r²SCAN predicts that Al3Ca2MgZn4 (P-4m2, no. 115) has a states at the Fermi level per eV per atom of its element (Ca 3d) of 0.49, a states at the Fermi level per eV per atom of its element (Zn 3d) of 0.012 and a states at the Fermi level per eV per atom of its element (Al 3p) of 0.61. r2SCAN+rVV10 gives CuS3Sn2Te (R-3m, no. 166) an electron mass (in the ab plane) of 0.96 m_e and an electron mass (along c) of 0.97 m_e. r2SCAN+U gives Ni6OF11 (Amm2) an electron mass (along a) of 3.8 m_e and an electron mass (along c) of 5.5 m_e. rVV10 gives ordered Sr0.25Ca0.75Cl2 (Pm-3m, no. 221) a theoretical band gap of 4.6 eV. PBEsol predicts that RuPtP (F-43m) (+1% biaxial strain in the (110) plane, other dimensions held) has a theoretical band gap of 0.0 eV. r2SCAN+rVV10 with HSE06 band edges gives interstitial H in Cs2GeCl6 (Fm-3m) (in the growth that favours it most) a formation energy with Fermi level in mid gap of 0.57 eV. r²SCAN predicts that YNiPb (Pnma) (remark: without LO-TO splitting) has a highest zone-center phonon frequency of 189 cm-1. r2SCAN+rVV10 gives Br6CeTl (R-3, no. 148) a sizes of spin moments (with spin-orbit coupling, Tl) of 0.18 μB, a sizes of spin moments (with spin-orbit coupling, Ce) of 0.34 μB and a net spin moment (with spin-orbit coupling) of 0.95 μB per formula unit. r2SCAN+rVV10 gives Br6CuPu (C2/m, no. 12) a hole mass within layers of 1.6 m_e, a hole density of states mass of 5.4 m_e, an effective density of valence states at 300 K of 3.2e+20 per cm³, a distance to the next valence band of its spin of 0.15 eV and a distance to the valence top of the other spin of 0.05 eV. PBEsol predicts that KAgHgS2 (C2/m) has a formation energy of -0.5 eV/atom. r²SCAN predicts that Cu4IrNi4 (I4/mmm, no. 139) has a mean field temperature of 320 K, a Curie Weiss temperature of 296 K and a magnon bandwidth of 667 meV. HSE06 gives ordered GaP0.75Sb0.25 (010) (Cm, no. 8) (4.0 Å thin film) a theoretical smallest direct gap of 2.529 eV. r²SCAN gives CuF6Pd2 (Pbcn, no. 60) a largest atomic moment of 1.35 μB, a magnetisation of 0.00 T and a lead of parallel spins over the best other order of -70 meV per magnetic atom. r²SCAN gives the Mössbauer hyperfine parameters of 155Gd in double perovskite barium gadolinium niobate (I4/m, no. 87) an isomer shift against a source in SmPd3 (Gd) of 0.44 mm/s, a quadrupole coupling (Gd) of -0.01 mm/s, a field gradient Vzz (Gd) of -0.025 ×10²¹ V/m² and a field gradient's asymmetry (Gd) of 0.00. r²SCAN gives LiBaTl4 (Cmcm) a plasma frequency of 4.15 eV, a rms Fermi velocity of 6.51 ×10⁵ m/s, a resistivity times mean free path of 20.0 ×10⁻¹⁶ Ω m², a lowest plasma frequency of 3.67 eV, a highest plasma frequency of 4.88 eV and a resistivity times mean free path along best axis of 15.5 ×10⁻¹⁶ Ω m². r2SCAN+rVV10 gives C13H10Cl5NO (P-1, no. 2) a nearest neighbours (H–O) of 1.03 Å, a nearest neighbours (C–H) of 1.08 Å, a nearest neighbours (C–O) of 1.33 Å, a nearest neighbours (C–N) of 1.34 Å, a nearest neighbours (C–C) of 1.38 Å and a nearest neighbours (C–Cl) of 1.71 Å. r2SCAN+rVV10 shifted to the HSE06 gap predicts that AgCsMgS2 (Cmme, no. 67) has a refractive index at 589 nm (along a) of 2.19, a refractive index at 589 nm (along b) of 2.14 and a refractive index at 589 nm (along c) of 2.21. r2SCAN with HSE06 band edges gives a Ge_{i} center in strontium orthogermanate (P21/c, no. 14) (at the chemical potential limit most favorable to the defect) (remark: further charges may be stable) a formation energy with Fermi level in mid gap of 3.36 eV. PET-OMat-S (machine-learned potential) gives Si2Sn (C2/m, no. 12) a formation energy of 0.1 eV/atom. r²SCAN predicts that BaPdLiGa (R3m) has a volume of 25 Å³/atom. HSE06 gives Ba6O21SbTlZr6 (R-3, no. 148) a theoretical band gap of 4.5 eV. r²SCAN gives Mg3MnO4 (Cmmm) a lattice constant a of 6.051 Å, a lattice constant b of 8.541 Å and a lattice constant c of 3.006 Å. PBEsol+U predicts that a Ta_{W} center in hafnium tungstate (P-3m1, no. 164) (sublattice concentration 1/6) has a net spin moment of the cell of 1 μB and a largest spin moment on one atom of 0.468 μB. PBEsol gives Be2F8Na2Sr (R-3m, no. 166) a volume of 12 Å³/atom.